First-principles data

| compound | symmetry | method | remark | mean electron effective mass [electron masses] |
|---|---|---|---|---|
| C15H21N2P | P-1, triclinic | r2SCAN+rVV10 | - | 5.70 |
| Ag2 Sc1 Se4 Y1 | P2/m, monoclinic | r²SCAN | - | 1.30 |
| Hf1 La2 Mg1 O6 | R-3, rhombohedral | r²SCAN | doubtful: two programs disagree under PBEsol | 2.44 |
| C12H14FeN4O6 | P-1, triclinic | r2SCAN+rVV10 | - | 1.60 |
| AgBC4N4 (silver tetracyanoborate) | P-43m, cubic | vdW-DF-cx | - | 2.77 |
| Pb4 Se5 Te1 Zn2 | P3m1, trigonal | GGA-PBEsol | - | 0.55 |
| Co1 Ir1 K1 Se3 | P21/m, monoclinic | r²SCAN | - | 7.90 |
| Bi14O16(SO2)(SO4)4 | C2 | r²SCAN | - | 1.20 |